vdW-DF2 gives monoclinic Bi₂Hg₃S₂Cl₈ (C2/m, monoclinic) a unit-cell volume (Z = 2) of 893.1 Å³.